Within r²SCAN, La2Ag2O2SeS [P4mm] is found to have an isochoric heat capacity (50 K) of 69.6 J/(mol K), an isochoric heat capacity (100 K) of 124.0 J/(mol K), an isochoric heat capacity (200 K) of 167.2 J/(mol K), an isochoric heat capacity (298 K) of 183.2 J/(mol K), an isochoric heat capacity (600 K) of 195.2 J/(mol K) and an isochoric heat capacity (1000 K) of 197.6 J/(mol K).

Within r²SCAN, DyOF [R-3m] is found to have an isochoric heat capacity (50 K) of 10.5 J/(mol K), an isochoric heat capacity (100 K) of 28.5 J/(mol K), an isochoric heat capacity (200 K) of 51.6 J/(mol K), an isochoric heat capacity (298 K) of 62.1 J/(mol K), an isochoric heat capacity (600 K) of 71.1 J/(mol K) and an isochoric heat capacity (1000 K) of 73.5 J/(mol K).

ordered AlSb0.125As0.875 [F-43m] was studied in r²SCAN, where its isochoric heat capacity (50 K) equals 10.4 J/(mol K), its isochoric heat capacity (100 K) equals 23.4 J/(mol K), its isochoric heat capacity (200 K) equals 38.6 J/(mol K), its isochoric heat capacity (298 K) equals 44.0 J/(mol K), its isochoric heat capacity (600 K) equals 48.4 J/(mol K) and its isochoric heat capacity (1000 K) equals 49.4 J/(mol K).

Within r²SCAN, Pt3O4 [Pm-3n] is found to have an isochoric heat capacity (50 K) of 28.7 J/(mol K), an isochoric heat capacity (100 K) of 67.9 J/(mol K), an isochoric heat capacity (200 K) of 107.1 J/(mol K), an isochoric heat capacity (298 K) of 130.9 J/(mol K), an isochoric heat capacity (600 K) of 160.3 J/(mol K) and an isochoric heat capacity (1000 K) of 168.7 J/(mol K).

Within r²SCAN, LaAsO3 [P2_1/m] is found to have an isochoric heat capacity (50 K) of 22.5 J/(mol K), an isochoric heat capacity (100 K) of 51.5 J/(mol K), an isochoric heat capacity (200 K) of 83.5 J/(mol K), an isochoric heat capacity (298 K) of 99.5 J/(mol K), an isochoric heat capacity (600 K) of 117.0 J/(mol K) and an isochoric heat capacity (1000 K) of 121.5 J/(mol K).

Within r²SCAN, CuSc5Se8 [F-43m] is found to have an isochoric heat capacity (50 K) of 111 J/(mol K), an isochoric heat capacity (100 K) of 228 J/(mol K), an isochoric heat capacity (200 K) of 308 J/(mol K), an isochoric heat capacity (298 K) of 329 J/(mol K), an isochoric heat capacity (600 K) of 344 J/(mol K) and an isochoric heat capacity (1000 K) of 347 J/(mol K).

Within r²SCAN, SrAl12O19 [P63mc] is found to have an isochoric heat capacity (50 K) of 22 J/(mol K), an isochoric heat capacity (100 K) of 115 J/(mol K), an isochoric heat capacity (200 K) of 352 J/(mol K), an isochoric heat capacity (298 K) of 515 J/(mol K), an isochoric heat capacity (600 K) of 704 J/(mol K) and an isochoric heat capacity (1000 K) of 762 J/(mol K).

Within r²SCAN, Hf2Al [I4/mcm] is found to have an isochoric heat capacity (50 K) of 27.0 J/(mol K), an isochoric heat capacity (100 K) of 48.3 J/(mol K), an isochoric heat capacity (200 K) of 64.5 J/(mol K), an isochoric heat capacity (298 K) of 69.6 J/(mol K), an isochoric heat capacity (600 K) of 73.5 J/(mol K) and an isochoric heat capacity (1000 K) of 74.4 J/(mol K).